Crystal & Symmetry & Method & Result \\
\hline
C12H30O24Sm2 & P-1 & r2SCAN+rVV10 & conventional cell volume (68 atoms) 640.6 Å³; volume per atom 9.420 Å³ \\
BAsS4 & I-4 & DFT-PBEsol & conventional cell volume 239.6 Å³; number of atoms in the cell 12; volume per atom 19.97 Å³ \\
SrAgCuZn & R3m & DFT-PBEsol & conventional cell volume (hexagonal axes) 261.4 Å³; number of formula units Z 3 \\
LiMg2Cd & Fm-3m & DFT-r2SCAN & conventional cell volume (16 atoms) 317.3 Å³ \\
ordered Mg0.2Cd0.4Hg0.4S & R3m & DFT-r2SCAN & conventional cell volume (hexagonal axes, 30 atoms) 752.6 Å³; volume per atom 25.09 Å³ \\
TiRu4Al3 & I4/mmm & DFT-r2SCAN & conventional cell volume 216.9 Å³; number of atoms in the cell 16; volume per atom 13.55 Å³ \\
FeSi4 & Fmmm & DFT-HSE06 & conventional cell volume (20 atoms) 277.4 Å³ \\
Cs2MgGe & Cmcm & SOGGA & conventional cell volume (Z = 4) 641.3 Å³ \\
Zn6SeTe5 & P3m1 & DFT-PBEsol & conventional cell volume 322.4 Å³; number of atoms in the cell 12 \\
IrCoAl2 & P4/mmm & DFT (LDA) & conventional cell volume 48.21 Å³; number of atoms in the cell 4; volume per atom 12.05 Å³ \\
KNa2TlF6 & R3 & DFT-r2SCAN & conventional cell volume (hexagonal axes, Z = 3) 473.7 Å³ \\
NdCoSeO6 & P-31c & PBE+U & conventional cell volume (18 atoms) 216.5 Å³ \\
Hf3Ti3GeSi2 & P-62m & DFT-HSE06 & conventional cell volume 155.4 Å³; number of formula units Z 1 \\
La2NiCu & Amm2 & WC & conventional cell volume 179.8 Å³; number of formula units Z 2; volume per atom 22.48 Å³ \\
La2Fe2Al2C & C2/m & SevenNet-l3i5 (machine-learned potential) & conventional cell volume 259.7 Å³; number of formula units Z 2; volume per atom 18.55 Å³ \\
MgGaAl2 & P4/mmm & DFT-r2SCAN & conventional cell volume 68.88 Å³; number of atoms in the cell 4 \\
Zr3Sb2N2 & R-3m & DFT-r2SCAN & conventional cell volume (hexagonal axes) 392.7 Å³; number of formula units Z 3 \\
Ni3C & P6322 & DFT-PBE & conventional cell volume 78.92 Å³; number of formula units Z 2 \\
Ta2MoCd & Fm-3m & DFT (LDA) & conventional cell volume (Z = 4) 272.5 Å³; volume per atom 17.03 Å³ \\
CaRuO3 & R-3c & SevenNet-l3i5 (machine-learned potential) & conventional cell volume (hexagonal axes, 30 atoms) 355.7 Å³ \\
cubic SrTiO3 & Pm-3m & DFT-PBE & conventional cell volume 60.99 Å³; number of formula units Z 1 \\
La2Co3Ir & R-3m & DFT-HSE06 & conventional cell volume (hexagonal axes, Z = 3) 293.5 Å³; volume per atom 16.30 Å³ \\
RaIn2Po4 & Fddd & DFT-r2SCAN & conventional cell volume (224 atoms) 9782 Å³ \\
ordered In0.5Al0.5N & P3m1 & PET-MAD-S 1.6 (machine-learned potential) & conventional cell volume (4 atoms) 51.50 Å³; volume per atom 12.87 Å³ \\